DFT results

With r²SCAN+D4, we obtain for GeAs4Te7 (P-3m1) a magnetic moment per formula unit of 0.00 μB.
Calculations on Hf5Ge4 (P41212) with DFT-r2SCAN yield a magnetic moment of 0.00 μB per formula unit.
Calculations on La2Cu2Cr3O10 (I4/mmm) with PBE+U yield a magnetic moment per formula unit of 0.00 μB.
With DFT-r2SCAN, we obtain for GdAg2Cd4 (I4/mmm) a total magnetic moment of 0.00 μB/formula unit.
With DFT-r2SCAN, we obtain for Cd2In3 (I-43d) a net moment of 0.00 μB/formula unit.
With LAK, we obtain for FeCoNi2 (R-3m) (remark: another spin order may be lower) a net magnetic moment of 6.11 μB per formula unit.
With r²SCAN+U+rVV10, we obtain for K5CrCl8 (Cmmm) a magnetic moment per formula unit of 3.00 μB.
Calculations on low-temperature 4H-strontium manganite with r²SCAN+U yield a net magnetic moment per formula unit of 0.00 μB.